1. Y4IrTe3 (space group Cmmm): r2SCAN+rVV10 G 32.9 GPa, Young modulus 84.3 GPa, negative ratio of transverse to axial strain 0.28, mass density 6.84 g/cm³, incompressibility K 63.8 GPa, universal anisotropy index A^U 0.82
2. IrTa3Ge2C (space group Fd-3m, cubic): DFT (PBEsol) G 122 GPa, Young modulus 314 GPa
3. SnY5 (space group Cmmm, orthorhombic): DFT (r2SCAN) G 28.4 GPa, Young modulus 70.5 GPa, negative ratio of transverse to axial strain 0.24, mass density 5.14 g/cm³, incompressibility K 45.1 GPa, universal anisotropy index A^U 0.55
4. LiAlCr4Te8 (space group F-43m): r2SCAN+rVV10 G 23.8 GPa, Young modulus 61.8 GPa, negative ratio of transverse to axial strain 0.30, mass density 5.64 g/cm³, incompressibility K 51.1 GPa, universal anisotropy index A^U 0.31
5. lead bromide iodide (PbIBr) (space group Pnma, orthorhombic): r2SCAN+rVV10 G 10.6 GPa, Young modulus 26.9 GPa, negative ratio of transverse to axial strain 0.27, mass density 6.81 g/cm³, incompressibility K 18.9 GPa, universal anisotropy index A^U 0.82
6. FeMnNbHf (space group P4mm, tetragonal): DFT (r2SCAN) G 90.6 GPa, Young modulus 234 GPa, negative ratio of transverse to axial strain 0.29, mass density 10.7 g/cm³, incompressibility K 186 GPa, universal anisotropy index A^U 0.63
7. Er5Sb3 (space group P63/mcm, hexagonal): r2SCAN+rVV10 G 43.4 GPa, Young modulus 110 GPa, negative ratio of transverse to axial strain 0.26, mass density 9.58 g/cm³, incompressibility K 76.8 GPa, universal anisotropy index A^U 0.12
8. BiGaIr2Nb2 (space group I-42d, tetragonal): DFT (r2SCAN) G 68.6 GPa, Young modulus 182 GPa, negative ratio of transverse to axial strain 0.33, mass density 12 g/cm³, incompressibility K 177 GPa, universal anisotropy index A^U 0.06